{"formula": "Hf1 Rb2 Sc2 Te6", "sg": "C2/m", "xc": "r²SCAN+rVV10", "mean electron effective mass [m_e]": 0.65}
{"formula": "Pb6 S1 Te5", "sg": "C2/m", "xc": "DFT-PBEsol", "remark": "doubtful", "mean electron effective mass [m_e]": 0.12}
{"formula": "Cs2Ti6O13", "sg": "C2/m", "xc": "DFT-r2SCAN", "mean electron effective mass [m_e]": 4.10}
{"formula": "Cs4Rb2ZnCoO5", "sg": "Cm", "xc": "r²SCAN+U", "mean electron effective mass [m_e]": 0.45}
{"formula": "Cu2 O5 Ru1", "sg": "P4mm", "xc": "r²SCAN+rVV10", "mean electron effective mass [m_e]": 1.10}
{"formula": "CsCaMnBr5", "sg": "C2/c", "xc": "r²SCAN+U+rVV10", "mean electron effective mass [m_e]": 2.10}
{"formula": "CaMgS2", "sg": "Cmcm", "xc": "revTPSS", "mean electron effective mass [m_e]": 0.57}
{"formula": "Br6 Fr2 Rb1 Y1", "sg": "Fm-3m", "xc": "r²SCAN+rVV10", "mean electron effective mass [m_e]": 0.38}
{"formula": "Nb2 Nd1 O8 Pr1", "sg": "I-4", "xc": "DFT-r2SCAN", "mean electron effective mass [m_e]": 2.70}
{"formula": "C3 Si2 Ti1", "sg": "P3m1", "xc": "TM", "remark": "doubtful", "mean electron effective mass [m_e]": 0.84}
{"formula": "Cd1 Na2 S3 Se1 Si1", "sg": "Cmc21", "xc": "DFT-r2SCAN", "mean electron effective mass [m_e]": 0.31}
{"formula": "LiLuO2", "sg": "I41/amd", "xc": "DFT-r2SCAN", "mean electron effective mass [m_e]": 0.44}
{"formula": "C13H16N2O6", "sg": "P-1", "xc": "r²SCAN+rVV10", "mean electron effective mass [m_e]": 14.00}
{"formula": "Se1 Te7 Zn8", "sg": "Pmm2", "xc": "DFT-r2SCAN", "mean electron effective mass [m_e]": 0.13}
{"formula": "marcasite FeS2", "sg": "Pnnm", "xc": "DFT-r2SCAN", "mean electron effective mass [m_e]": 1.50}
{"formula": "C3 I1 N1", "sg": "P21/m", "case": "using the C3BrN cell parameters", "xc": "rev-vdW-DF2", "mean electron effective mass [m_e]": 0.62}